DFT results

| Formula | Symmetry | Method | Remark | Heat of formation [eV atom⁻¹] |
|---|---|---|---|---|
| Mo4Co2NiAg | Pmm2 | HSE06 | doubtful: it includes the strain energy of another functional's geometry | 0.52 |
| ZrTaNi | Fmmm, orthorhombic | r2SCAN | - | -0.26 |